Computed values

SevenNet-0 (machine-learned potential) predicts that ZnCoMn2F8 (P2/m, monoclinic) has a cell volume (Z = 1) of 156.2 Å³.
r2SCAN meta-GGA gives WV (Imma, orthorhombic) a cell volume (Z = 4) of 116.0 Å³.
r2SCAN meta-GGA gives Ni3Sn-type InTi3 a cell volume (Z = 2) of 143.8 Å³.
r2SCAN meta-GGA predicts that HfCuGeAs (P4/nmm) has a cell volume (8 atoms) of 130.8 Å³.
HISS gives PdNi2Al (P4/mmm) (remark: doubtful: the cell isn't fully relaxed) a cell volume of 49.86 Å³ and a number of atoms in the cell of 4.
DFT (PBE) predicts that β-NiZn (Pm-3m) has a cell volume (2 atoms) of 24.12 Å³.
r2SCAN meta-GGA gives SrMgScPt2 (I-4m2) a cell volume (10 atoms) of 223.6 Å³.
r2SCAN meta-GGA predicts that Ni3HgO4 (Pm-3n) has a cell volume (Z = 2) of 163.6 Å³.
r2SCAN+rVV10 gives RuTl2BrCl5 (Fmm2, orthorhombic) a cell volume (36 atoms) of 929.5 Å³.
r2SCAN+rVV10 gives SbBSe (R-3m, rhombohedral) a cell volume (hexagonal axes) of 343.0 Å³ and a number of formula units Z of 6.
r2SCAN+U gives V6CrLiO8 (C2/m, monoclinic) a cell volume of 313.3 Å³, a number of formula units Z of 2 and a volume per atom of 9.790 Å³.
MACE-MPA-0 (machine-learned potential) gives NbBiSr2O6 (P4/mmm, tetragonal) a cell volume (10 atoms) of 155.6 Å³ and a volume per atom of 15.56 Å³.
DFT (PBEsol) gives Ti2WVC4 (C2/m, monoclinic) a cell volume of 154.7 Å³ and a number of formula units Z of 2.
MS-B86bl predicts that Cu2ZrSc (P4mm, tetragonal) has a cell volume (4 atoms) of 69.31 Å³.
r2SCAN meta-GGA gives PdMg2O4 (Cmmm, orthorhombic) a cell volume of 151.6 Å³ and a number of atoms in the cell of 14.
r2SCAN meta-GGA gives VTa2Ti2B6 (Cmmm, orthorhombic) a cell volume (Z = 2) of 220.2 Å³ and a volume per atom of 10.01 Å³.
r2SCAN+rVV10 predicts that ScSbS3 (R3m) has a cell volume (hexagonal axes, 15 atoms) of 340.2 Å³.
r2SCAN+rVV10 predicts that Rh4InTe8 (F-43m, cubic) has a cell volume of 1444 Å³, a number of atoms in the cell of 52 and a volume per atom of 27.76 Å³.
r2SCAN meta-GGA predicts that Co3Si (Pm-3m, cubic) has a cell volume of 43.44 Å³ and a number of formula units Z of 1.
SevenNet-0 (machine-learned potential) gives Ni6BSi2 (P-62m, hexagonal) a cell volume of 92.38 Å³, a number of formula units Z of 1 and a volume per atom of 10.26 Å³.
r2SCAN meta-GGA predicts that Zn2AuZr (Cmcm, orthorhombic) has a cell volume (Z = 4) of 271.2 Å³.
r2SCAN+rVV10 predicts that Ge5OSe4 (P-3) has a cell volume (Z = 6) of 1340 Å³ and a volume per atom of 22.34 Å³.
r2SCAN meta-GGA predicts that TaLiNaCsS4 (I-4, tetragonal) has a cell volume (16 atoms) of 446.0 Å³.
r2SCAN meta-GGA predicts that ZnMg4S2Te2Se (Cm, monoclinic) has a cell volume of 531.8 Å³, a number of formula units Z of 2 and a volume per atom of 26.59 Å³.